{"formula": "La3B2N4", "sg": "Immm", "xc": "r2SCAN+SOC", "volume of the conventional unit cell (Z = 2) [Å³]": 256.4}
{"formula": "C2HgN2Se2", "sg": "P21/c", "xc": "HSE06+D3(BJ)", "cell volume (14 atoms) [Å³]": 294.3, "volume per atom [Å³]": 21.02}